Co2Fe5 (I4/mmm) by DFT (r2SCAN) => fractional change in magnetic moment per fractional change in volume 0.45, hydrostatic bulk modulus 194 GPa
Cr3Ni3Rh2 (Immm) by DFT (r2SCAN) => fractional change in magnetic moment per fractional change in volume 1.46, hydrostatic bulk modulus 180 GPa
Pd9SbV2 (P4/mmm) by DFT (r2SCAN) => fractional change in magnetic moment per fractional change in volume 1.12, hydrostatic bulk modulus 172 GPa
CoLaNi2 (R-3m) by DFT (r2SCAN) => fractional change in magnetic moment per fractional change in volume 0.61, hydrostatic bulk modulus 97.5 GPa
FeZn4Zr5 (P4/mmm) by DFT (r2SCAN) => fractional change in magnetic moment per fractional change in volume 2.53
Cr4Fe (C2/m) by DFT (r2SCAN) => fractional change in magnetic moment per fractional change in volume 1.64, hydrostatic bulk modulus 129 GPa
NdTiGe (P4/nmm) by DFT (r2SCAN) (remark: 4f moments left out) => fractional change in magnetic moment per fractional change in volume 0.01, hydrostatic bulk modulus 78.3 GPa
CoGaRuZr (F-43m) by DFT (r2SCAN) => fractional change in magnetic moment per fractional change in volume 15.6, hydrostatic bulk modulus 166 GPa
GaIrMnO6 (C2/c) by r2SCAN+U => fractional change in magnetic moment per fractional change in volume 0.98, hydrostatic bulk modulus 133 GPa
Ca8Mg2Ga (C2/m) by DFT (r2SCAN) => fractional change in magnetic moment per fractional change in volume 2.55, hydrostatic bulk modulus 22.6 GPa
Ag2MnGaSe4 (I-4) by r2SCAN+rVV10 => fractional change in magnetic moment per fractional change in volume 0.53, hydrostatic bulk modulus 58.7 GPa
BaO18V13 (P-1) by r2SCAN+U => fractional change in magnetic moment per fractional change in volume 0.34, hydrostatic bulk modulus 158 GPa